DFT results

Crystal; Space group; Method; Cell volume (hexagonal axes, Z = 3) [Å³]
potassium silver copper oxide (KAgCu6O4); R-3m, No. 166; DFT-PBEsol; 542.4